Computed values

monoclinic La6RhP2S3 [C2/m]; r²SCAN+rVV10; real permittivity ε′ at 633 nm 5.9; ε_2 at 633 nm 4.7
cubic zinc peroxide, zinc vacancy, reservoirs: phases into which the host would decompose; r²SCAN with HSE06 band edges; formation energy in the -2 charge state with the Fermi level at the valence band maximum 3.83 eV
cubic ZrRuRhGa [F-43m]; PBEsol; N(E) within ~0.2 eV of E_F 0.099 states/eV per atom; Voigt–Reuss–Hill shear modulus 95.31 GPa; Hill Young's modulus E_H 248.4 GPa; second-order elastic constant C11 333.7 GPa; second-order elastic constant C12 148.9 GPa; second-order elastic constant C44 97.31 GPa
monoclinic Zn11AlSn [C2/m], tin-119 Mössbauer spectra; r2SCAN; isomer shift at Sn nuclei (CaSnO3 or SnO2 standard) 3.36 mm/s; Sn Mössbauer ΔE_Q -0.02 mm/s
monoclinic Ba2Sb2S5 [P2_1/c]; LDA; hole effective mass (harmonic mean over directions) 0.692 m_e
tetragonal SrZn4 [I4/mmm]; r2SCAN; average volume per atom 20.0 A^3/atom
Fd-3m La2Hf2O7(110) on Fm-3m K2Se(110); r²SCAN+rVV10 with HSE06 band edges; ΔE_v (film relative to the substrate) -2.28 eV; ΔE_c (film relative to the substrate) 0.665 eV
triclinic Hg3Br5F [P-1]; r²SCAN+rVV10; principal EFG component V_zz at the F site 13.5 ×10²¹ V/m²; η of the EFG at F 0.38
rhombohedral HfZn3Ga3 [R-3m]; PBEsol; average volume per atom 17.4 A^3/atom
orthorhombic Y2AgTe [Cmcm]; r²SCAN+rVV10; elastic stiffness C11 99.8 GPa; elastic stiffness C12 31.5 GPa; elastic stiffness C13 70.7 GPa; elastic stiffness C22 117 GPa; elastic stiffness C23 50.3 GPa; elastic stiffness C33 94.8 GPa
monoclinic AgBS2 [P2_1]; r2SCAN; largest linear electro-optic coefficient 6.08 pm/V; maximum electro-optic figure of merit n³r 105 pm/V; maximum electro-optic figure of merit n³r/ε (ε along the field) 11.8 pm/V
tetragonal Cs2SnBr2F4 [I4/mmm]; r²SCAN+rVV10; avg. Bader vol. (Cs) 36.2 Å3; avg. Bader vol. (Sn) 10.6 Å3; avg. Bader vol. (Br) 35.3 Å3; avg. Bader vol. (F) 16.9 Å3